First-principles data

Calculations on F incorporated on the Se sublattice (FSe) in HgZn₃Se₄ (Pmn2₁) (site 4b at 0.24 0.66 0.36, in the growth that favours it most) with r²SCAN+rVV10 with HSE06 band edges yield a midgap formation energy of 1.30 eV.
With r²SCAN+rVV10 with HSE06 band edges, we obtain for a Sm atom occupying a Ge lattice site in orthorhombic germanium(II) sulfide (growth conditions most conducive to defect formation) (remark: further charges may be stable) a midgap formation energy of 1.10 eV.
Calculations on S incorporated on the N sublattice (SN) in RbC₄N₅ (P2₁/c) (site 4e at 0.12 0.63 0.91, in equilibrium with the phases into which the crystal would decompose) with r²SCAN with HSE06 band edges (remark: further charges may be stable) yield a midgap formation energy of 1.06 eV.
With r²SCAN+rVV10 with HSE06 band edges, we obtain for F incorporated on the O sublattice (FO) in C₆H₇NO₂S (benzenesulfonamide) (Pc) (site 2a at 0.65 0.28 0.61, in equilibrium with the phases into which the crystal would decompose) a midgap formation energy of 1.89 eV.
Calculations on interstitial H in GaPoBr (P21/c) (in the growth that favours it most) with r²SCAN+rVV10 with HSE06 band edges yield a midgap formation energy of 1.82 eV.
Calculations on an O vacancy defect (VO) in GeAt₄O₁₂ (P1̄) (site 2i at 0.16 0.24 0.88, in equilibrium with the phases into which the crystal would decompose) with r²SCAN with HSE06 band edges (remark: further charges may be stable) yield a midgap formation energy of 0.89 eV.
Calculations on an In-on-Al antisite (InAl) in InAl₄Sb₅ (Imm2) (site 4d at 0 0.2 0.0, in the growth that favours it most) with r²SCAN+rVV10 with HSE06 band edges yield a midgap formation energy of 0.00 eV.
Calculations on Cu vacancy in CuPN2 (I-42d) (in equilibrium with the phases into which the crystal would decompose) with r²SCAN with HSE06 band edges (remark: further charges may be stable) yield a midgap formation energy of -0.68 eV.
With r²SCAN with HSE06 band edges, we obtain for Cr incorporated on the Si sublattice (CrSi) in KSi₂P₃ (C2/c) (site 8f at 0.22 0.44 0.63, in the growth that favours it most) (remark: further charges may be stable) a midgap formation energy of 1.51 eV.
With r²SCAN with HSE06 band edges, we obtain for a Zn-on-Sr antisite (ZnSr) in tetragonal Sr₂ZnMoO₆ (in the growth that favours it most) a midgap formation energy of 2.48 eV.
Calculations on Mg incorporated on the Li sublattice (MgLi) in LiNbCl₆ (lithium hexachloroniobate) (R3̄) (in the growth that favours it most) with r²SCAN+rVV10 with HSE06 band edges (remark: further charges may be stable; The perfect crystal gains by a distortion that a defect or a carrier set off in another calculation, so it is probably unstable at 0 K, and these numbers are for the undistorted form) yield a midgap formation energy of -0.71 eV.
With r²SCAN with HSE06 band edges, we obtain for O incorporated on the S sublattice (OS) in RuPS (P2₁/c) (in the growth that favours it most) (remark: further charges may be stable) a midgap formation energy of 1.84 eV.
Calculations on Sr on Ag's site in BaAgSF (P4/nmm) (in the growth that favours it most) with r²SCAN with HSE06 band edges (remark: further charges may be stable) yield a midgap formation energy of 2.04 eV.
Calculations on Er on Mg's site in MgBeSe2 (I-42d) (in the growth that favours it most) with r²SCAN with HSE06 band edges (remark: further charges may be stable) yield a midgap formation energy of 1.14 eV.
Calculations on an In-on-Sr antisite (InSr) in Sr₂InTaO₆ (C2/m) (in the growth that favours it most) with r²SCAN with HSE06 band edges yield a midgap formation energy of 0.98 eV.
With r²SCAN with HSE06 band edges, we obtain for Si incorporated on the P sublattice (SiP) in marcasite ruthenium diphosphide (in the growth that favours it most) (remark: further charges may be stable) a midgap formation energy of 0.99 eV.